hexagonal Sr3SbBO3 (P63/mmc, #194), Be_B defect / r²SCAN with HSE06 band edges (remark: further charges may be stable) / number of unpaired electrons per defect of charge 0: 1 / number of unpaired electrons per defect of charge -1: 0.00
hexagonal Sn3Tl5Br12 (P-62m, #189) / r²SCAN+rVV10 (remark: metallic, and in good metals electrons carry most of the heat) / Pugh ratio (K/G): 3.36 / longitudinal wave speed cL: 2.20 km/s / transverse wave speed cT: 1.02 km/s / average sound velocity: 1.14 km/s / θ_Debye: 105 K / minimum lattice thermal conductivity: 0.22 W m-1 K-1